With r2SCAN with HSE06 band edges, we obtain for interstitial lead in macedonite (TiPbO$_3$) (in the growth that favours it most) (remark: further charges may be stable) a formation energy with Fermi level at valence band top (charge +4) of -0.34 eV, a formation energy with Fermi level at valence band top (charge +2) of 1.72 eV, a formation energy with Fermi level at valence band top (charge +1) of 4.39 eV and a formation energy with Fermi level at valence band top (charge 0) of 7.14 eV.
Calculations on monoclinic MoSeTe (Pm, monoclinic) with r2SCAN+D3(BJ) yield a volume of 23.3 Å³ per atom.
With PBEsol, we obtain for cubic platinum palladium silver antimonide PtPdAgSb (F-43m, cubic) an elastic constant C44 of 50.98 GPa and a Poisson's ratio (Hill average) of 0.438.
With r2SCAN, we obtain for CsScO2 (I-42d) a nearest neighbours (Sc–O) of 1.98 Å and a nearest neighbours (Cs–O) of 3.12 Å.